Simulation summary

TiCoGe (P-62m), +2.4% biaxial strain in the (0001) plane by PBEsol+DMFT => electronic heat capacity coefficient γ 9.837 mJ/(mol K²)